Calculations on AuSn4Sb (space group Cmcm) with DFT-r2SCAN yield a plasma frequency of 6.13 eV, a rms Fermi velocity of 9.57 ×10⁵ m/s, a resistivity times mean free path of 13.1 ×10⁻¹⁶ Ω m², a lowest plasma frequency of 4.38 eV, a highest plasma frequency of 7.28 eV and a resistivity times mean free path along best axis of 9.63 ×10⁻¹⁶ Ω m².

Calculations on SrLaPdPt (space group Amm2) with DFT-r2SCAN yield a plasma frequency of 3.93 eV, a rms Fermi velocity of 5.20 ×10⁵ m/s, a resistivity times mean free path of 17.5 ×10⁻¹⁶ Ω m², a lowest plasma frequency of 3.51 eV, a highest plasma frequency of 4.17 eV and a resistivity times mean free path along best axis of 16.1 ×10⁻¹⁶ Ω m².

With r²SCAN+U, we obtain for MnIrAsO$_6$ (space group P-31c) a plasma frequency of 1.13 eV, a rms Fermi velocity of 1.82 ×10⁵ m/s, a resistivity times mean free path of 77.9 ×10⁻¹⁶ Ω m², a lowest plasma frequency of 0.59 eV, a highest plasma frequency of 1.32 eV and a resistivity times mean free path along best axis of 59.0 ×10⁻¹⁶ Ω m².

Calculations on Mg$_2$Sn$_3$ (space group Imma) with DFT-r2SCAN yield a plasma frequency of 7.58 eV, a rms Fermi velocity of 11.6 ×10⁵ m/s, a resistivity times mean free path of 10.8 ×10⁻¹⁶ Ω m², a lowest plasma frequency of 7.11 eV, a highest plasma frequency of 8.08 eV and a resistivity times mean free path along best axis of 9.64 ×10⁻¹⁶ Ω m².

With DFT-r2SCAN, we obtain for TiPdCuGa (space group F-43m) a plasma frequency of 3.25 eV, a rms Fermi velocity of 3.67 ×10⁵ m/s and a resistivity times mean free path of 17.6 ×10⁻¹⁶ Ω m².

Calculations on CoRh$_2$ (space group P4/nmm) with DFT-r2SCAN yield a plasma frequency of 6.47 eV, a rms Fermi velocity of 4.32 ×10⁵ m/s, a resistivity times mean free path of 5.74 ×10⁻¹⁶ Ω m², a lowest plasma frequency of 4.89 eV, a highest plasma frequency of 7.13 eV and a resistivity times mean free path along best axis of 4.70 ×10⁻¹⁶ Ω m².

With DFT-r2SCAN, we obtain for ScHfAu$_6$ (space group Pmm2) a plasma frequency of 4.37 eV, a rms Fermi velocity of 6.08 ×10⁵ m/s, a resistivity times mean free path of 16.8 ×10⁻¹⁶ Ω m², a lowest plasma frequency of 3.94 eV, a highest plasma frequency of 4.98 eV and a resistivity times mean free path along best axis of 13.2 ×10⁻¹⁶ Ω m².

With DFT-r2SCAN, we obtain for LaYRhPd (space group Amm2) a plasma frequency of 3.99 eV, a rms Fermi velocity of 4.82 ×10⁵ m/s, a resistivity times mean free path of 15.6 ×10⁻¹⁶ Ω m², a lowest plasma frequency of 3.34 eV, a highest plasma frequency of 4.44 eV and a resistivity times mean free path along best axis of 13.5 ×10⁻¹⁶ Ω m².